Calculated properties

Crystal; Space group; experiment; Theory; Vibrational entropy (50 K) [J/(mol K)]; Vibrational entropy (100 K) [J/(mol K)]; Vibrational entropy (200 K) [J/(mol K)]; Vibrational entropy (298 K) [J/(mol K)]; Vibrational entropy (600 K) [J/(mol K)]; Vibrational entropy (1000 K) [J/(mol K)]
K2Mg2Si2O7; P-31m; -; r2SCAN meta-GGA; 6; 39; 130; 211; 395; 550
CrB-type niobium monoboride (NbB); -; standard entropy 8.91 cal/(mol K) (298 K); r2SCAN meta-GGA; 0.6; 4.8; 18.2; 31.0; 60.2; 84.4
MnRb3Cl5; No. 140; -; r2SCAN+U+rVV10; 81.0; 184.5; 318.6; 403.2; 557.1; 671.4
HgAg2SiTe2Se2; No. 5; -; r2SCAN+rVV10; 91.2; 176.8; 292.0; 366.4; 501.6; 603.2
Hf3B4; No. 71; -; r2SCAN meta-GGA; 6.3; 31.5; 82.6; 127.4; 229.6; 313.6
Ca2PtAlO6; P21/c; -; r2SCAN meta-GGA; 7; 34; 109; 177; 327; 448
Th6Mg23; Fm-3m; -; r2SCAN meta-GGA; 125; 351; 734; 995; 1485; 1850
AlSrSiH; No. 156; -; r2SCAN meta-GGA; 7.6; 27.2; 62.4; 89.2; 145.6; 192.8
rock-salt LaP; Fm-3m; -; r2SCAN+rVV10; 6.4; 22.4; 49.2; 67.4; 101.2; 126.4
NH8F5; No. 88; -; r2SCAN+rVV10; 28; 78; 162; 227; 370; 497
In2Se2S; C2/m; -; r2SCAN+rVV10; 30.5; 76.5; 146.0; 192.5; 277.0; 340.5
AuRbF6; No. 148; -; r2SCAN meta-GGA; 43.2; 96.8; 181.6; 243.2; 368.8; 467.2
RuSrTeO6; No. 149; -; r2SCAN meta-GGA; 15.3; 49.5; 120.6; 180.9; 315.0; 424.8
diselenium pentoxide (Se2O5); No. 14; -; r2SCAN+rVV10; 21.7; 56.0; 116.2; 163.1; 264.6; 348.6
tristrontium magnesium disilicate (Sr3MgSi2O8); No. 15; Sr3MgSi2O8 (P21/c): standard entropy 75.84 cal/(mol K) (298 K); r2SCAN meta-GGA; 21; 77; 190; 283; 484; 651
delafossite silver ferrite (AgFeO2); No. 166; -; r2SCAN+U; 8.8; 27.2; 63.2; 92.8; 154.8; 204.0